{"compound": "tetragonal AlMo₅V₄", "space_group": "P4/mmm", "system": "in the AlNb₄Mo₅ lattice", "method": "r2SCAN", "electronic density of states near the Fermi level (within about 0.2 eV) [states/eV per atom]": 1.141}
{"compound": "rhombohedral LaPSbY", "space_group": "R3m", "method": "TPSS", "electronic density of states near the Fermi level (within about 0.2 eV) [states/eV per atom]": 0.161, "mean magnitude of the group velocity on the Fermi surface [10⁵ m/s]": 5.461}
{"compound": "orthorhombic GeNi₂SiTi₂", "space_group": "Pmc2₁", "system": "(010) surface plane, d_slab = 14.0 Å", "method": "LDA", "electronic density of states near the Fermi level (within about 0.2 eV) [states/eV per atom]": 0.698}
{"compound": "rhombohedral ordered ScTe₀.₅S₀.₅", "space_group": "R3̄m", "system": "in the Y₂TeS lattice", "method": "optB88-vdW", "electronic density of states near the Fermi level (within about 0.2 eV) [states/eV per atom]": 0.586, "mean magnitude of the group velocity on the Fermi surface [10⁵ m/s]": 2.231}
{"compound": "cubic AlLa₃O", "space_group": "Pm3̄m", "method": "PBEsol", "electronic density of states near the Fermi level (within about 0.2 eV) [states/eV per atom]": 0.604, "ħω_p (directional average) [eV]": 4.092, "(ρλ)_avg over directions [10⁻¹⁶ Ω m²]": 16.55}
{"compound": "AuAg2Zn", "space_group": "P4/mmm", "system": "on the lattice of AuCu2Zn", "method": "r2SCAN", "electronic density of states near the Fermi level (within about 0.2 eV) [states/eV per atom]": 0.247, "mean magnitude of the group velocity on the Fermi surface [10⁵ m/s]": 10.96, "ħω_p (directional average) [eV]": 8.818, "bare in-plane plasma frequency ωp,ab [eV]": 9.057, "c-axis Drude plasma frequency [eV]": 8.318, "(ρλ)_avg over directions [10⁻¹⁶ Ω m²]": 8.339}
{"compound": "tetragonal Cu₂Ge₂La", "space_group": "I4/mmm", "method": "HISS", "electronic density of states near the Fermi level (within about 0.2 eV) [states/eV per atom]": 0.206}
{"compound": "tetragonal Pt₂Si (diplatinum silicide)", "space_group": "I4/mmm", "method": "HSEsol", "electronic density of states near the Fermi level (within about 0.2 eV) [states/eV per atom]": 0.204, "mean magnitude of the group velocity on the Fermi surface [10⁵ m/s]": 12.70}
{"compound": "Lu6AlGaN2", "space_group": "Fm-3m", "method": "rVV10+SOC", "electronic density of states near the Fermi level (within about 0.2 eV) [states/eV per atom]": 0.378}
{"compound": "trigonal AlGa₃P₂Sb₂", "space_group": "P3m1", "method": "SCAN", "electronic density of states near the Fermi level (within about 0.2 eV) [states/eV per atom]": 0.032}
{"compound": "tetragonal BaSr₄Zn", "space_group": "P4/mmm", "system": "(101) surface plane, d_slab = 11.6 Å", "method": "r²SCAN+SOC", "electronic density of states near the Fermi level (within about 0.2 eV) [states/eV per atom]": 1.324}
{"compound": "hexagonal MoRu₂", "space_group": "P6₃/mmc", "system": "(0001) surface plane, d_slab = 19.6 Å", "method": "PBEsol", "electronic density of states near the Fermi level (within about 0.2 eV) [states/eV per atom]": 1.030}
{"compound": "Ti3Zn2Ga", "space_group": "P4/mmm", "method": "r2SCAN", "electronic density of states near the Fermi level (within about 0.2 eV) [states/eV per atom]": 0.910, "ħω_p (directional average) [eV]": 4.226, "bare in-plane plasma frequency ωp,ab [eV]": 4.574, "c-axis Drude plasma frequency [eV]": 3.427, "(ρλ)_avg over directions [10⁻¹⁶ Ω m²]": 9.977, "ρλ figure of merit for basal-plane transport [10⁻¹⁶ Ω m²]": 8.106}
{"compound": "hexagonal C₂GaSTi₄", "space_group": "P6̄m2", "system": "(112̄0) surface plane, d_slab = 7.8 Å", "method": "HSE06", "electronic density of states near the Fermi level (within about 0.2 eV) [states/eV per atom]": 0.373}
{"compound": "orthorhombic B₂CoFe", "space_group": "Imm2", "method": "PBEsol", "electronic density of states near the Fermi level (within about 0.2 eV) [states/eV per atom]": 0.518, "mean magnitude of the group velocity on the Fermi surface [10⁵ m/s]": 2.582, "isotropic shear modulus μ (Hill approximation) [GPa]": 110.4, "aggregate Young's modulus Y (VRH) [GPa]": 292.4, "Poisson's ratio (Hill)": 0.324, "aggregate compressional wave velocity VP [km/s]": 7.868}
{"compound": "hexagonal Ir₂Si₃", "space_group": "P6₃/mmc", "method": "HSE06", "electronic density of states near the Fermi level (within about 0.2 eV) [states/eV per atom]": 0.249}
{"compound": "hexagonal CHfSW", "space_group": "P6̄m2", "method": "PBEsol+SOC", "electronic density of states near the Fermi level (within about 0.2 eV) [states/eV per atom]": 0.406}
{"compound": "tetragonal CoPdTi₄", "space_group": "P4/mmm", "method": "r²SCAN+rVV10", "electronic density of states near the Fermi level (within about 0.2 eV) [states/eV per atom]": 0.663, "spin polarization near EF [%]": 6.84, "largest local spin magnetic moment μ_spin [μ_B]": 1.248}
{"compound": "triclinic P₄Pb₄Ru", "space_group": "P1", "method": "r2SCAN", "electronic density of states near the Fermi level (within about 0.2 eV) [states/eV per atom]": 0.185}
{"compound": "rhombohedral Ag₂Mg₄Pd", "space_group": "R3̄m", "method": "HISS", "electronic density of states near the Fermi level (within about 0.2 eV) [states/eV per atom]": 0.306}
{"compound": "ZrPd8", "space_group": "I4/mmm", "system": "at 4 GPa", "method": "r2SCAN", "electronic density of states near the Fermi level (within about 0.2 eV) [states/eV per atom]": 0.866}
{"compound": "rhombohedral Cu₃S₂", "space_group": "R32", "method": "LDA", "electronic density of states near the Fermi level (within about 0.2 eV) [states/eV per atom]": 0.969}
{"compound": "cubic BPd₆Zn₂", "space_group": "Fm3̄m", "system": "in the Mg₂Pd₆B lattice", "method": "LDA", "electronic density of states near the Fermi level (within about 0.2 eV) [states/eV per atom]": 0.458}
{"compound": "orthorhombic Al₂B₂Mn₃", "space_group": "Cmmm", "system": "(100) surface plane, d_slab = 7.1 Å", "method": "mTASK", "electronic density of states near the Fermi level (within about 0.2 eV) [states/eV per atom]": 0.340, "spin polarization near EF [%]": 13.94, "largest local spin magnetic moment μ_spin [μ_B]": 4.242}